Computed values

| formula | space group | theory | E above hull [meV/atom] | E_coh per atom [eV/atom] | DOS at the Fermi level [per eV per atom] | Sommerfeld constant without mass enhancement [mJ/(mol K²)] | density [g/cm^3] | formation energy with SOC [eV/atom] |
|---|---|---|---|---|---|---|---|---|
| NiAu6Zn12 | R-3m, #166 | DFT-r2SCAN | 73 | 2.39 | 0.27 | 12.2 | 11.24 | -0.144 |
| NbFe2Ir | P4/mmm, #123 | DFT-r2SCAN | 121 | 5.90 | 0.64 | 6.08 | 12 | -0.177 |
| LaPt2Sn2 | P21/m | DFT-r2SCAN | 0.0 | 5.35 | 0.49 | 5.80 | 11.17 | -0.965 |
| HfCo2P2 | I4/mmm, #139 | DFT-r2SCAN | 61 | 5.35 | 0.18 | 2.15 | 9.55 | -0.834 |